Simulation summary

When p-type carriers in xenotime thulium(III) phosphate is calculated with r²SCAN + SOC, the maximum power factor per unit relaxation time (PF/τ) at room temperature is 14 ×10¹⁰ W/(m K² s), the maximum power factor per unit relaxation time (PF/τ) at 600 K is 44 ×10¹⁰ W/(m K² s) and the maximum power factor per unit relaxation time (PF/τ) at 900 K is 62 ×10¹⁰ W/(m K² s).